DFT results

formula  space group  method  result
orthorhombic CrFeB  Fmmm  r²SCAN  enthalpy of formation -0.17 eV/atom
R-3c AlF<sub>3</sub> (11-20) on top of Pm-3m ScF<sub>3</sub> (110), fit 2  -  r2SCAN+rVV10  work of interfacial separation 1.41 J/m^2; minimum atom–atom distance between film and substrate 1.79 Å; interface dipole 0.494 eV
tetragonal Y<sub>2</sub>Ni<sub>3</sub>CuAl<sub>4</sub>  P-4m2  r²SCAN  unscreened plasma energy of the conduction electrons 4.98 eV; smallest principal value of unscreened ħω_p 4.06 eV; energy of the lowest plasmon mode 15.25 eV; localized surface plasmon resonance quality factor −ε<sub>1</sub>/ε<sub>2</sub> at 633 nm 0.69; solar absorptance of an opaque sample 34 %; visible light transmittance of a 10 nm film 37 %
monoclinic Rb<sub>2</sub>Nd<sub>2</sub>PaSe<sub>6</sub>  C2/m  r2SCAN+rVV10  Pa site magnetic moment without 4f moments 0.96 μB